[r2SCAN+rVV10] MnO(OH) [Pmn21]: calculated direct band gap = 1.37 eV
[GW (G0W0 from PBE)] trigonal Mg2SrSb2 [P-3m1], +2% biaxial strain in the (0001) plane: calculated E_gap = 1.34 eV
[r2SCAN+U+rVV10] trigonal MnSiTeO6 [P312]: mass per unit volume = 5.29 g/cm^3, decomposition energy (negative if stable) = 44 meV/atom
[band alignment (HSE06, as a correction to r2SCAN+rVV10)] rhombohedral ordered BeTe0.25Se0.75(11-20) surface [R3m], against: water: HSE06 driving force for photocatalytic H₂ evolution at pH 7 = 1.31 eV, band-edge overpotential for oxygen evolution χ(O₂) at pH 7 (HSE06) = 0.04 eV, limiting driving force for water splitting at pH 7 (HSE06) = 0.04 eV
[r2SCAN+D4] monoclinic Bi4SI2 [C2/m]: total magnetic moment per atom = 0.00 μB/atom
[r2SCAN+rVV10] hexagonal calcium telluride [P-6m2], no spin: E_f = -1.74 eV atom⁻¹; vs experiment: CaTe (NaCl type, Fm-3m): formation enthalpy -65 kcal/mol (298 K)
[r2SCAN, of the electrons alone] MoO2F2 [Cc]: optical index n = 1.737, Δn = 0.089
[revPBE] monoclinic MoTaS4 [Cm], sheet, 2 layers: work function = 5.87 eV